AgTiLi2B4 [P-6m2] was studied in r2SCAN+rVV10, where its unit-cell volume equals 84.80 Å³ and its number of atoms in the cell equals 8.

Within PBEsol, SnGa2Cu2 [P-3m1] is found to have a unit-cell volume (5 atoms) of 85.80 Å³.

Au3K2RbP2 [R-3m] was studied in r2SCAN+rVV10, where its unit-cell volume (hexagonal axes, Z = 3) equals 633.6 Å³.

Sb2TeSe2 [Pnma] was studied in r2SCAN+rVV10, where its unit-cell volume equals 629.6 Å³, its number of atoms in the cell equals 20 and its volume per atom equals 31.48 Å³.

Within r2SCAN+rVV10, Zn2HgSe3 [Cc] is found to have a unit-cell volume (Z = 4) of 584.9 Å³ and a volume per atom of 24.37 Å³.

AlCo3 [Pmmn] was studied in r2SCAN, where its unit-cell volume equals 90.32 Å³, its number of formula units Z equals 2 and its volume per atom equals 11.29 Å³.

Within PBEsol, RuCuSeTe [R3m] is found to have a unit-cell volume (hexagonal axes, Z = 3) of 216.4 Å³.

GaInY4N2 [P-6m2] was studied in r2SCAN+SOC, where its unit-cell volume equals 164.0 Å³ and its number of formula units Z equals 1.

Within HSE06, Ag5ScSr [I-4m2] is found to have a unit-cell volume (Z = 2) of 306.0 Å³.

Within r2SCAN+rVV10, Al3Ir4KGe [P4/nmm] is found to have a unit-cell volume (18 atoms) of 301.7 Å³.

Within PBE, ReMn3H2 [P-3m1] is found to have a unit-cell volume (12 atoms) of 101.9 Å³.

Co6Nb4Ta3 [R-3m] was studied in PET-OMat-S (machine-learned potential), where its unit-cell volume (hexagonal axes, 39 atoms) equals 561.5 Å³ and its volume per atom equals 14.40 Å³.